{"compound": "Ag3In2GaO6", "space_group": "C2/m", "method": "PBEsol", "bulk modulus [GPa]": 133}
{"compound": "orthorhombic perovskite samarium scandium oxide", "method": "HSE06", "bulk modulus [GPa]": 177}
{"compound": "HfRh6Al5", "space_group": "Cmmm, #65", "method": "r2SCAN", "bulk modulus [GPa]": 208}
{"compound": "VFeP", "space_group": "Pnma, #62", "method": "r2SCAN", "bulk modulus [GPa]": 226}
{"compound": "Sr2PbSnO", "space_group": "P4/mmm, #123", "method": "PBEsol", "bulk modulus [GPa]": 52}
{"compound": "MgIn2F4", "space_group": "C2/c", "method": "r2SCAN", "bulk modulus [GPa]": 23}
{"compound": "C3H12Ga2N2Se7", "space_group": "P21, #4", "method": "r2SCAN+rVV10", "bulk modulus [GPa]": 18}
{"compound": "Ca4AsNTe", "space_group": "Cmcm", "method": "r2SCAN+rVV10", "bulk modulus [GPa]": 56}
{"compound": "MgCd2Se2S", "space_group": "Cmc21, #36", "method": "r2SCAN+rVV10", "bulk modulus [GPa]": 56}
{"compound": "La3Pd2ZnIn3", "space_group": "P-62m", "method": "r2SCAN", "bulk modulus [GPa]": 74}
{"compound": "SnGe4C", "space_group": "P3m1, #156", "method": "PET-OMAD-S (machine-learned potential)", "bulk modulus [GPa]": 69}
{"compound": "ZrNiPt", "space_group": "Cmcm", "method": "r2SCAN", "bulk modulus [GPa]": 197}
{"compound": "lithium metavanadate (LiVO3)", "space_group": "C2/c, #15", "method": "r2SCAN", "bulk modulus [GPa]": 20}
{"compound": "Ca4TaN4", "space_group": "P-1, #2", "method": "r2SCAN", "bulk modulus [GPa]": 94}
{"compound": "AgCuAl4", "space_group": "P3m1, #156", "method": "SevenNet-l3i5 (machine-learned potential)", "bulk modulus [GPa]": 89}
{"compound": "CoRhGa2", "space_group": "P4/mmm", "method": "r2SCAN", "bulk modulus [GPa]": 192}